Simulation summary

Fe<sub>9</sub>Zr<sub>2</sub>Hf in R-3m | DFT (r2SCAN) | field gradient Vzz (Hf): 17.0 ×10²¹ V/m² | field gradient's asymmetry (Hf): 0.00 | quadrupole coupling size (Hf): 1385 MHz | highest NQR line (Hf): 297 MHz | field gradient Vzz (Zr): 1.37 ×10²¹ V/m² | field gradient's asymmetry (Zr): 0.00
MgSr<sub>2</sub>As<sub>2</sub> in Cmc2<sub>1</sub> | r2SCAN+rVV10 | mean phonon frequency (Sr): 112 cm-1 | mean phonon frequency (Mg): 235 cm-1 | mean phonon frequency (As): 138 cm-1